| Crystal | Symmetry | Case | Method | Remark | Result | experiment |
|---|---|---|---|---|---|---|
| C₆H₆Br₃N | #11 | - | r2SCAN+rVV10 | - | average Bader charge of C 0.04 e; average Bader charge of H 0.29 e; average Bader charge of N -1.18 e; average Bader charge of Br -0.28 e | - |
| chalcopyrite AgGaS₂ | - | - | RPBE | - | compression modulus 51 GPa | bulk modulus 67 GPa (chalcopyrite) |
| NiAlSi | P42/mmc | spin-orbit: if heavy | r²SCAN | - | logarithmic average phonon frequency ω_log 28.6 meV; r2SCAN λ⟨ω²⟩ with spin-orbit correction where applied 265 meV² | - |
| KRbZnSe₂ | #46 | - | HSE06 | - | computed band gap 3.08 eV | - |
| RhV₃O₉ | #15 | - | r²SCAN | - | αe 0.977; binding energy of the electron polaron 91 meV; conduction-band polaron mass 1.5 m_0; average longitudinal optical (LO) phonon energy 92 meV | - |
| LiGaH₄ | #63 | - | r²SCAN | - | volume 11.2 Å³ per atom | - |
| V4CrIr5 | P4/mmm | - | MACE-MPA-0 (machine-learned potential) | - | stiffness matrix element C44 122.0 GPa; Poisson's ratio (Voigt–Reuss–Hill average) 0.301; polycrystalline longitudinal sound velocity 5.428 km/s; S-wave velocity of the polycrystalline material 2.894 km/s; Debye temperature from elastic constants 402.3 K | - |
| ordered Cd₀.₂Zn₀.₈Se | #160 | substitutional neodymium on the cadmium site | HSE06 | 4f levels left out | donor level (+/0) above Ev 1.89 eV; donor level (+/0) below Ec 0.02 eV | - |
| PtSe₂O₅ | #15 | at a temperature of 600 K | r2SCAN+rVV10 | - | κ_lat 1.8 W/mK; isotopically pure lattice thermal conductivity 1.8 W/mK; phonon thermal conductivity κph in grains of size 100 nm 1.6 W/mK; lattice thermal diffusivity 0.68 mm²/s; ρc_v 2.64 MJ/(m³ K); heat-capacity-weighted anharmonic phonon linewidth as a percentage of frequency 3.9 | - |
| LaPdSb | #194 | - | r2SCAN+rVV10 | - | shear elastic modulus 35.8 GPa; Young's modulus E 94.6 GPa; Poisson's ratio σ 0.32; density 8.07 g/cm^3; bulk modulus under hydrostatic loading 84.2 GPa; Ranganathan–Ostoja-Starzewski anisotropy index 0.30 | - |
| Ti₅TaC₅ | #12 | - | PBEsol | - | compression modulus 243 GPa | - |
| TiCoNiSn | F-43m | - | r²SCAN | - | compression modulus 162 GPa | - |